orthorhombic AuCuSn8 (C222)
functional: RPBE
volume of the unit cell: 534.5 Å³
number of formula units Z: 2

tetragonal AgIr (P4/mmm)
functional: DFT-PBEsol
unit cell volume: 30.63 Å³
number of atoms in the cell: 2

KNaAgI3 (Pmm2)
functional: PET-MAD-S 1.6 (machine-learned potential)
unit cell volume (6 atoms): 233.3 Å³

monoclinic CsRbAu2Te2Se4 (C2)
functional: OFR2
unit cell volume: 636.8 Å³
number of formula units Z: 2

rhombohedral NaBiO3 (sodium metabismuthate) (R3c)
functional: MACE-MPA-0 (machine-learned potential)
unit cell volume (hexagonal axes, Z = 6): 414.4 Å³

monoclinic ordered Sc0.75In0.25N (C2/m)
functional: DFT-PBE
volume of the unit cell (32 atoms): 379.8 Å³

Zr2AgSi (P4/mmm)
functional: HISS
unit-cell volume (4 atoms): 73.81 Å³

triclinic C10H12AgF3N2O2 (P-1)
functional: r²SCAN+rVV10
volume of the conventional unit cell: 555.6 Å³
number of formula units Z: 2
volume per atom: 9.260 Å³

monoclinic ZrTiSe3S3 (Pm)
functional: optB88-vdW
unit cell volume: 176.2 Å³
number of formula units Z: 1

tetragonal Pd4Zn2CdSn (P4/mmm)
functional: DFT-r2SCAN
unit cell volume: 125.9 Å³
number of formula units Z: 1
volume per atom: 15.73 Å³

RuRh3Al4 (P4/mmm)
functional: DFT-HSE06
cell volume (Z = 1): 104.6 Å³

LaSeF (R-3m)
functional: PET-MAD-S 1.6 (machine-learned potential)
unit cell volume (hexagonal axes, 18 atoms): 453.2 Å³

orthorhombic GdAuO3 (Pbcm)
functional: DFT-r2SCAN
cell volume (20 atoms): 275.4 Å³
volume per atom: 13.77 Å³

trigonal In3PAs2 (P3m1)
functional: DFT (LDA)
cell volume V: 319.2 Å³
number of formula units Z: 2

trigonal Mn6Sn2B (P-3m1)
functional: DFT-r2SCAN
unit cell volume: 135.3 Å³
number of formula units Z: 1
volume per atom: 15.03 Å³

orthorhombic Co3Cu2 (Immm)
functional: MACE-MPA-0 (machine-learned potential)
cell volume: 113.3 Å³
number of formula units Z: 2
volume per atom: 11.33 Å³